First-principles data

Crystal, Space group, System, Method, Mean of the two principal surface stresses (tension positive) [N/m]
Zr6ON (10-10), R32, "Zr6ON-terminated, with Zr6ON beneath", DFT (r2SCAN), 1.8
Egyptian blue (CaCuSi4O10), -, "(001)-oriented surface, terminated by half a layer of Ca, with CuO4 beneath", DFT (r2SCAN), -1.6
NbSi, Cmcm, "(001) surface, ending in half a plane of NbSi over NbSi", DFT (r2SCAN), 2.3
AgMgCa (001), Pnma, "Ca-terminated, with Ag beneath", DFT (r2SCAN), 0.1